Simulation summary

Within HSE06, Cl6 Co1 Pt1 (C2/c) is found to have a calculated electronic band gap of 3.14 eV.